crystal	space group	system	functional	remark	result
Nb5Bi	Cmmm	(010) surface, ending in NbBi over Nb	r²SCAN	-	work function φ 3.73 eV
La2Ni4InP3	P-4m2	-	r²SCAN	-	main component V_zz of the EFG tensor at La -7.55 ×10²¹ V/m²; La-site field-gradient asymmetry parameter 0.82; La quadrupolar coupling constant C_Q (absolute value) 37.6 MHz; highest NQR transition frequency for La 7.47 MHz; main component V_zz of the EFG tensor at In -18.7 ×10²¹ V/m²; In-site field-gradient asymmetry parameter 0.00
Ge(110) covered by Cd	-	-	r2SCAN with HSE06 band edges	-	n-type Schottky barrier height 0.69 eV; p-type Schottky barrier height -0.03 eV
Cs2HgSe2	Pbam	holes	r2SCAN with spin–orbit coupling	-	Seebeck coefficient S at T = 900 K and doping concentration 1e+18 cm⁻³ 792 uV/K; Seebeck coefficient S at T = 900 K and doping concentration 1e+19 cm⁻³ 594 uV/K; Seebeck coefficient S at T = 900 K and doping concentration 1e+20 cm⁻³ 396 uV/K; Seebeck coefficient S at T = 900 K and doping concentration 1e+21 cm⁻³ 200 uV/K
CdScPuO6	P-31c	-	r²SCAN	-	E_hull 53 meV/atom; cohesive energy of the solid 5.32 eV per atom; density ρ 6.85 g/cm^3; ΔE_f with SOC -2.569 eV per atom
Ga4SnSb2Te	I-42m	neutral vacancy on the Sb sublattice, Sb-rich regime	r2SCAN+rVV10	ends as Ga on Sb's site beside a vacancy of Ga	defect formation energy 2.51 eV
α-bismuth tetratitanate	-	vacancy on the Ti sublattice, site (0.15, 0.26, 0.02), multiplicity 8, Wyckoff letter f	HSE	further charges may be stable	(2+/+) level relative to the valence band maximum 1.18 eV; (2+/+) level's depth below the conduction band minimum 2.42 eV; (+/4-) level relative to the valence band maximum 1.28 eV; (+/4-) level's depth below the conduction band minimum 2.32 eV
Cs2NaLiTe2	Ibam	-	r2SCAN+rVV10	-	mean atomic volume 37.0 Å³/atom
VOSe	P2/m	-	r2SCAN+rVV10	-	heat of formation -1.71 eV per atom
Ce2Sn5	Cmmm	-	r²SCAN	-	orbital-resolved DOS at E_F for Ce 5d (eV⁻¹ per Ce atom) 0.32; orbital-resolved DOS at E_F for Ce 4f (eV⁻¹ per Ce atom) 0.92; orbital-resolved DOS at E_F for Sn 5s (eV⁻¹ per Sn atom) 0.044; orbital-resolved DOS at E_F for Sn 5p (eV⁻¹ per Sn atom) 0.27
Be2GaAlSbAsTe2	R3m	-	r2SCAN+rVV10	-	computed smallest direct band-gap energy E_g,dir 0.87 eV
YAg2Ga	Pmma	-	r²SCAN	-	density ρ 7.33 g/cm^3; energy above the lowest-energy combination of other phases 187 meV/atom; cohesive energy of the solid 3.42 eV per atom; N(E_F) 0.46 per eV per atom
Sr2SbH	P4/nmm	-	r2SCAN+rVV10	-	average self-force constant of Sr 69 N/m; average self-force constant of Sb 68 N/m; average self-force constant of H 43 N/m
Bi on InP(001)	-	-	r²SCAN	-	energy per unit interface area 0.568 J m-2
BaSr4Au2O8	I4/mmm	temperature: 600 K	r²SCAN	-	wavenumber below which vibrational modes carry 50% of the heat current 49 cm⁻¹; wavenumber below which vibrational modes carry 90% of the heat current 241 cm⁻¹
CsNaZrTe3	Cmcm	-	r2SCAN+rVV10	-	occupied Te 5p band center relative to the valence band maximum -1.58 eV
Pt(001)/zinc blende-structured BN(110)	-	-	r2SCAN+rVV10	this method failed its lab check	ideal work of separation (W_sep) 1.93 J m-2; W_ad (capped at 2γ_metal) 1.93 J m-2; contact angle 103 °
MnRhZn	Cm	-	r²SCAN	-	stiffness coefficient c44 110 GPa; stiffness coefficient c55 62.7 GPa; stiffness coefficient c66 102 GPa; stiffness coefficient c15 19.1 GPa; stiffness coefficient c25 0.4 GPa; stiffness coefficient c35 -10.9 GPa
Au2InSnSb2	R3m	-	GGA-PBEsol	-	heat of formation -0.08 eV per atom
K4CdAs2	R-3m	-	HISS	-	electron effective mass m* 0.26 m_0
Sr2SnGeTe5	Cmc2_1	-	r2SCAN+rVV10	-	Ge–Te nearest-neighbor distance 2.59 Å; Sn–Te nearest-neighbor distance 2.93 Å; Sr–Te nearest-neighbor distance 3.30 Å
LaNiRhAl2	P4/nmm	-	r²SCAN	-	avg. Bader vol. (La) 21.2 Å³; avg. Bader vol. (Ni) 25.4 Å³; avg. Bader vol. (Rh) 24.2 Å³; avg. Bader vol. (Al) 10.0 Å³
Pd2S3	Pmmn	two-dimensional crystal, 2 monolayers	HSE06+D3	-	cleavage energy E_cl 0.25 J m-2
LaNbRu2	P4/mmm	-	r²SCAN	-	mean atomic volume 18.8 Å³/atom